First-principles data

crystal  space group  method  density [g/cm³]  energy above competing phases [meV/atom]  cohesive energy [eV/atom]
CsBi2F7  Immm  r2SCAN meta-GGA  5.80  21  3.84